{"compound": "Ta5NbN3", "space_group": "Cm", "method": "PBE", "conventional cell volume (18 atoms) [Å³]": 242.9, "volume per atom [Å³]": 13.50}
{"compound": "Zr4GaB", "space_group": "P4/mcc", "method": "PBEsol", "conventional cell volume (12 atoms) [Å³]": 214.2}
{"compound": "TaWMoN3", "space_group": "R3", "method": "r²SCAN", "conventional cell volume (hexagonal axes, Z = 3) [Å³]": 186.2}
{"compound": "Ta2O5", "space_group": "C2/m", "method": "r²SCAN", "remark": "doubtful: a label or description may not fit the structure that was computed", "conventional cell volume [Å³]": 245.2, "number of atoms in the cell": 14, "volume per atom [Å³]": 17.52}
{"compound": "Y2Co7", "space_group": "R-3m", "method": "r²SCAN", "conventional cell volume (hexagonal axes, Z = 6) [Å³]": 776.5, "volume per atom [Å³]": 14.38}
{"compound": "SrY4Ag5", "space_group": "P4/mmm", "method": "N12", "conventional cell volume [Å³]": 244.2, "number of formula units Z": 1}
{"compound": "Sb8Te11S", "space_group": "Pm", "method": "rVV10", "conventional cell volume [Å³]": 689.4, "number of atoms in the cell": 20}
{"compound": "BiGaTa2Se8", "space_group": "P2", "method": "PET-OMAD-S+D3(BJ) (machine-learned potential)", "conventional cell volume (12 atoms) [Å³]": 268.4}
{"compound": "HfTiO4", "space_group": "P2_1/c", "method": "PBE", "conventional cell volume [Å³]": 141.2, "number of atoms in the cell": 12}
{"compound": "Tl5Br4I", "space_group": "C2/m", "method": "PBEsol", "conventional cell volume [Å³]": 724.7, "number of formula units Z": 2, "volume per atom [Å³]": 36.23}
{"compound": "Mg2YRu2", "space_group": "I4/mmm", "method": "HSE06", "conventional cell volume (10 atoms) [Å³]": 201.7}
{"compound": "WC", "space_group": "F-43m", "method": "PBEsol", "conventional cell volume [Å³]": 101.2, "number of formula units Z": 4, "volume per atom [Å³]": 12.65}